compound & symmetry & theory & unit-cell volume (hexagonal axes, 6 atoms) [Å³] & volume per atom [Å³] \\
\hline
HfTa & R$\bar{3}$m, no. 166 & DFT-LDA & 113.9 & 18.99 \\